DFT results

HISS run on Si5Se7 (space group C2/m) (remark: doubtful: it relaxed to a cell whose proportions differ from the given one's by over 8%) finished: cell volume V (Z = 2) = 550.8 Å³